Task: estimate the r2SCAN meta-GGA result for YMg₂Au (space group F4̄3m).
Answer: cell volume (Z = 4) 341.6 Å³

Task: estimate the r2SCAN+rVV10 result for Sr₂BeSiF₂ (space group P6₃/mmc).
Answer: cell volume 224.9 Å³ and number of atoms in the cell 12

Task: estimate the DFT (PBEsol) result for beta-SrHN.
Answer: cell volume 162.2 Å³ and number of formula units Z 4

Q: What does r2SCAN meta-GGA give for AgAuZnAl (space group F-43m)?
A: The unit cell volume is 251.2 Å³, the number of formula units Z is 4 and the volume per atom is 15.70 Å³.

Q: What does DFT (PBEsol) give for Zr₂RuAl₃ (space group R3̄m)?
A: The volume of the unit cell (hexagonal axes, 18 atoms) is 302.0 Å³ and the volume per atom is 16.78 Å³.

Q: What does MACE-MPA-0 (machine-learned potential) give for MgPb₄Zn₂Te₇ (space group Imm2)?
A: The cell volume (28 atoms) is 1135 Å³ and the volume per atom is 40.54 Å³.

Task: estimate the DFT (PBEsol) result for FePtO₄ (space group Imm2).
Answer: volume of the unit cell (Z = 4) 233.0 Å³ and volume per atom 9.709 Å³

Task: estimate the WC result for zincblende aluminium antimonide.
Answer: cell volume V 232.6 Å³ and number of formula units Z 4

Task: estimate the DFT (PBEsol) result for In₂GaAlSb₄ (space group Pmm2).
Answer: unit-cell volume 253.3 Å³, number of formula units Z 1 and volume per atom 31.67 Å³

Q: What does r2SCAN+rVV10 give for Zr₂Ni₂GeSi (space group P4mm)?
A: The volume of the unit cell is 91.87 Å³, the number of formula units Z is 1 and the volume per atom is 15.31 Å³.

Q: What does r2SCAN meta-GGA give for CaAl₂Bi₂ (space group R3̄m)?
A: The cell volume (hexagonal axes) is 455.9 Å³, the number of atoms in the cell is 15 and the volume per atom is 30.40 Å³.

Q: What does PET-OMAD-S (machine-learned potential) give for InAl₃AsSb₃ (space group R3m)?
A: The volume of the unit cell (hexagonal axes) is 689.9 Å³ and the number of formula units Z is 3.

Task: estimate the DFT (PBEsol) result for V₃Al₂O (space group P4₁32).
Answer: unit cell volume (24 atoms) 284.4 Å³

Task: estimate the DFT (PBE) result for B2 CaCd (space group Pm3̄m).
Answer: unit cell volume 56.91 Å³, number of atoms in the cell 2 and volume per atom 28.45 Å³

Q: What does DFT (PBEsol) give for BaCaTiSnO₆ (space group I4̄)?
A: The volume of the conventional unit cell (Z = 2) is 251.7 Å³.

Task: estimate the r2SCAN meta-GGA result for PrRh2As2 (space group P4/nmm).
Answer: cell volume V 183.0 Å³ and number of atoms in the cell 10

Task: estimate the r2SCAN meta-GGA result for wurtzite mercuric sulfide (space group P6₃mc).
Answer: unit cell volume (4 atoms) 104.3 Å³ and volume per atom 26.06 Å³

Q: What does rigid-ion Morse (force field) give for normal spinel Mg2TiO4 (space group Fd-3m)?
A: The unit cell volume (56 atoms) is 605.4 Å³.

Q: What does DFT (PBEsol) give for In₂Ga₄AlAs₇ (space group Imm2)?
A: The unit cell volume (28 atoms) is 678.8 Å³ and the volume per atom is 24.24 Å³.

Task: estimate the r2SCAN+SOC result for Ba2Au3Pb4As (space group P-4m2).
Answer: unit cell volume (10 atoms) 287.6 Å³

Q: What does HSE06+D3 give for stannous fluoborate (space group C2)?
A: The volume of the conventional unit cell (Z = 2) is 293.9 Å³ and the volume per atom is 13.36 Å³.

Q: What does r2SCAN+D3(BJ) give for TaNbMoWSe8 (space group Pm)?
A: The unit cell volume is 254.2 Å³ and the number of atoms in the cell is 12.

Task: estimate the r2SCAN meta-GGA result for Mg₂Pd₂Al (space group Immm).
Answer: unit cell volume 173.1 Å³ and number of atoms in the cell 10

Task: estimate the PET-OMat-S (machine-learned potential) result for IrCo₂Cu₂Al (space group Imm2).
Answer: unit cell volume 151.3 Å³, number of formula units Z 2 and volume per atom 12.61 Å³